DFT results

## PdNi3S4 (P-43m, #215)
SOGGA results
formation energy per atom: -0.2 eV per atom

## full-Heusler Pd2HfGa
DFT-r2SCAN results
formation energy per atom: -0.7 eV per atom

## PdPtZn3Sn2 (P63/mmc, #194)
DFT-r2SCAN results
formation energy per atom: -0.4 eV per atom

## LaNi2SbC (Cmcm, #63)
vdW-DF2 results
formation energy per atom: -0.3 eV per atom

## ordered GaP0.75As0.25 (R-3m, #166)
MACE-MPA-0 (machine-learned potential) results
formation energy per atom: -0.1 eV per atom

## Zr3Zn (Pmmm, #47)
DFT-r2SCAN results
formation energy per atom: -0.1 eV per atom

## ScMgAu2 (P4/mmm)
DFT-PBEsol results
formation energy per atom: -0.7 eV per atom

## Ta4AuHgC2 (P-6m2, #187)
LAK results
formation energy per atom: -0.3 eV per atom

## Ti2VCoZnSi (Pmmn, #59)
DFT-r2SCAN results
formation energy per atom: -0.4 eV per atom

## Al3B5N5As3 (P3m1, #156)
SevenNet-l3i5 (machine-learned potential) results
remark: doubtful: it includes the strain energy of another functional's geometry
formation energy per atom: -0.1 eV per atom

## B2S3 (Cm)
DFT-r2SCAN results
formation energy per atom: -0.5 eV per atom
lab value: B2S3 (phase not stated): formation enthalpy = -240.6 kJ/mol (298 K)

## aluminum vanadate (P2/c, #13)
DFT-r2SCAN results
formation energy per atom: -2.8 eV per atom

## Bi2RuO6 (C2/m, #12)
DFT-r2SCAN results
formation energy per atom: -1.2 eV per atom

## K2NbO3F (I4mm)
DFT-r2SCAN results
formation energy per atom: -2.8 eV per atom

## ordered Ba0.25Sr0.75Te (P4/mmm, #123)
rev-vdW-DF2 results
formation energy per atom: -1.8 eV per atom

## La2W2N5H (Amm2)
DFT-r2SCAN results
formation energy per atom: -1.1 eV per atom